Cs2SnCl6 (P-3m1)
functional: PET-MAD-S 1.6+D3(BJ) (machine-learned potential)
lowest Γ-point phonon frequency excluding acoustic modes (imaginary reported as negative): 47.02 cm-1

SrCaPb2Cl8 (P2/m)
functional: r²SCAN+rVV10
effective electron mass in the b direction: 0.35 m₀
electron effective mass me* at 12° from c: 0.97 m₀
mn* at 12° to the bc-plane normal: 4.6 m₀

TaZrC (P2₁/m, monoclinic)
functional: HSE06
volume per atom: 15 A^3/atom

AlPuNa₂H₈ (P2/m, monoclinic)
functional: r²SCAN shifted to the HSE06 gap
calculated absorption edge offset above Eg: 0.01 eV
direct absorption edge (α = 10 μm⁻¹): 1.53 eV
ideal solar conversion efficiency of a 0.5 micron thick PV cell without phonon-assisted absorption: 31.6 %

wolframite-type WMgO₄, H in an interstitial position, optimal growth conditions for forming the defect
functional: r²SCAN with HSE06 band edges
remark: further charges may be stable
formation energy (EF = Eg/2): -0.15 eV

PrPt₂(110) on a Ta(110) substrate
functional: r²SCAN+rVV10
interface separation energy: 4.14 J/m²
d_min (film–substrate): 2.49 Å
work function of PrPt₂ minus that of Ta: -1.48 eV

V₂MgK₂O₇ (P4₂/mnm, tetragonal)
functional: r²SCAN
electron band mass: 32.00 m₀

LiFePO4 (Pnma)
functional: r²SCAN+U
main component Vzz of the EFG tensor at P: 2.50 ×10²¹ V/m²
EFG asymmetry parameter η at the P site: 0.83

IrY₂Si (Amm2, orthorhombic), (010) slab, d_slab = 10.3 Å
functional: HSE06
electron work function: 3.6 eV

CaZn4Te5 (I-4m2)
functional: TASK
electron band mass: 0.19 m₀

NiBiAgF₆ (P3̄1c, trigonal)
functional: r²SCAN+U
per-atom electron population of the occupied Ni(3d) states: 8.1
occupied Ni 3d band centre relative to the VBM: -2.82 eV
per-atom electron population of the occupied F(2p) states: 5.7
occupied F 2p band centre relative to the VBM: -4.09 eV

In₂MgCa₃ (Cmmm, orthorhombic)
functional: r²SCAN
modulus of rigidity (G): 20.9 GPa
Young modulus: 52.1 GPa
Poisson's ratio ν: 0.25
mass density: 3.57 g/cm3
bulk modulus −V(∂P/∂V): 34.2 GPa
universal anisotropy factor AU: 3.2